DFT results

Q: What does WC give for LaOs3Si2 (P6/mmm)?
A: The cell volume is 100.8 Å³ and the number of formula units Z is 1.

Task: estimate the SevenNet-0 (machine-learned potential) result for WMo2Si6 (C222).
Answer: volume of the conventional unit cell 244.6 Å³ and number of formula units Z 2

Task: estimate the PBEsol result for ZrTa3Ga2 (Fmm2).
Answer: conventional cell volume 414.9 Å³, number of atoms in the cell 24 and volume per atom 17.29 Å³

Q: What does PET-OMAD-S (machine-learned potential) give for LiTaF6 (R-3)?
A: The unit-cell volume (hexagonal axes, Z = 3) is 363.9 Å³ and the volume per atom is 15.16 Å³.

Task: estimate the r2SCAN result for Sc2RuFeO6 (P4/mmm).
Answer: cell volume V (10 atoms) 111.2 Å³ and volume per atom 11.12 Å³

Q: What does r²SCAN+rVV10 give for Ti2AuZnSb3 (Aem2)?
A: The cell volume V is 2244 Å³, the number of formula units Z is 16 and the volume per atom is 20.04 Å³.

Task: estimate the PBEsol result for BaCaAuAs (F-43m).
Answer: volume of the conventional unit cell 426.9 Å³, number of atoms in the cell 16 and volume per atom 26.68 Å³

Task: estimate the SCAN+rVV10 result for IrPb (P63/mmc).
Answer: volume of the unit cell (4 atoms) 81.47 Å³

Task: estimate the MACE-MPA-0 (machine-learned potential) result for La2Co2Ga (R-3m).
Answer: cell volume (hexagonal axes) 363.6 Å³ and number of atoms in the cell 15

Task: estimate the HSE06 result for BaTa2Se6 (P-31m).
Answer: conventional cell volume 272.6 Å³ and number of formula units Z 1

Task: estimate the PET-OMat-S (machine-learned potential) result for Mn3N (P6322) (remark: not the ground state).
Answer: cell volume V 80.54 Å³ and number of atoms in the cell 8

Task: estimate the HSE06+D3(BJ) result for Hg3GeSe4 (C2).
Answer: unit cell volume (16 atoms) 425.5 Å³ and volume per atom 26.59 Å³